* anatase-type ZrO2 (I41/amd, #141): vdW-DF-cx cell volume V 172.0 Å³, number of atoms in the cell 12
* Mg3CoO4 (Pm-3m, #221): r²SCAN cell volume V (8 atoms) 74.56 Å³
* MgScS2 (R-3m, #166): HSE12s cell volume V (hexagonal axes) 209.4 Å³, number of atoms in the cell 12, volume per atom 17.45 Å³
* Ba2HfS2Se2 (I4/mmm): GGA-PBEsol cell volume V (14 atoms) 389.0 Å³
* PtS2 (Pa-3, #205): GFN1-xTB (tight binding) cell volume V 213.5 Å³, number of formula units Z 4, volume per atom 17.79 Å³
* La4O5 (P-3m1, #164): r²SCAN cell volume V 668.2 Å³, number of atoms in the cell 36
* Ba2Zn4Al2SiGe (Amm2): LDA cell volume V (20 atoms) 407.4 Å³
* RbAlO2 (Fd-3m, #227): WC cell volume V (32 atoms) 522.8 Å³